r²SCAN+rVV10 run on rhombohedral MgS2Zn [R-3m] finished: formation energy = -1.18 eV/atom
r2SCAN run on tetragonal MoSi4V [P4/mmm] finished: formation energy = -0.43 eV/atom
r²SCAN+rVV10 run on EuSO4 [P4/n] finished: formation energy = -2.34 eV/atom
r2SCAN run on trigonal Cl3Na5Te4Y2 [P3m1] finished: formation energy = -1.77 eV/atom